First-principles data

Compound; Space group; Functional; Result
face-centered cubic Zr; -; r2SCAN; "volume of the conventional unit cell 93.27 Å³; number of atoms in the cell 4; volume per atom 23.32 Å³"
TiICl2; P1; r2SCAN+U; "volume of the unit cell 508.0 Å³; number of atoms in the cell 16"
monoclinic HfO2; P2_1/c; CHGNet 0.3.0 (machine-learned potential); unit cell volume (Z = 4) 140.5 Å³
ScCo2In; Fm-3m; MS2; "conventional cell volume 232.1 Å³; number of atoms in the cell 16"
Ag2Tl2SeS; I-4m2; r2SCAN; "conventional cell volume 1195 Å³; number of formula units Z 8; volume per atom 24.90 Å³"
ZrHfO4; P2_1/c; PBEsol; "conventional cell volume 151.1 Å³; number of atoms in the cell 12"
Mn2NbTa3; P4/mmm; SevenNet-l3i5 (machine-learned potential); "conventional cell volume (6 atoms) 95.04 Å³; volume per atom 15.84 Å³"
SiC; P6_3/mmc; GFN1-xTB (tight binding); "cell volume 61.90 Å³; number of formula units Z 2; volume per atom 15.48 Å³"
Bi2O2Se; I4/mmm; PET-MAD-S 1.6 (machine-learned potential); "cell volume V 185.7 Å³; number of atoms in the cell 10"
Ga5InP3As3; Pm; GFN1-xTB (tight binding); cell volume (Z = 1) 281.3 Å³
Bi2SnZnK2; P3m1; HISS; "unit cell volume 230.4 Å³; number of atoms in the cell 6"
Ta4GaSe4S4; F-43m; r2SCAN+SOC; "conventional cell volume 1099 Å³; number of atoms in the cell 52"
TiVSiC3; P3m1; HSE06; cell volume V (6 atoms) 68.61 Å³
Li2BaTiO4; I-42m; r2SCAN; "unit cell volume 212.6 Å³; number of formula units Z 2"
CuPd2Li; Fm-3m; PBEsol; "unit-cell volume 205.6 Å³; number of formula units Z 4"
VTi6C2N5; R3m; GFN1-xTB (tight binding); cell volume (hexagonal axes, Z = 3) 379.6 Å³
C14H8Cl2N4; P2_1/c; r2SCAN+rVV10; "cell volume V 605.4 Å³; number of atoms in the cell 56"
Cs3TlS2O8; P-3m1; r2SCAN; "cell volume (14 atoms) 279.7 Å³; volume per atom 19.98 Å³"
La3SbTe2; P-3m1; r2SCAN+rVV10; "conventional cell volume 204.6 Å³; number of formula units Z 1"
PaSc2Rb2Se6; C2/m; r2SCAN+rVV10; "conventional cell volume (Z = 2) 674.5 Å³; volume per atom 30.66 Å³"
In2LaO4; Cmcm; SevenNet-0 (machine-learned potential); "unit cell volume (28 atoms) 414.7 Å³; volume per atom 14.81 Å³"
HfCuInSe3; Cmcm; PBEsol; volume of the unit cell (Z = 4) 526.0 Å³
In2Ga5PSb6; R3m; optPBE-vdW; "volume of the unit cell (hexagonal axes) 1297 Å³; number of atoms in the cell 42; volume per atom 30.88 Å³"
Ga4CuIrY2; Amm2; r2SCAN; "cell volume V (Z = 2) 286.2 Å³; volume per atom 17.89 Å³"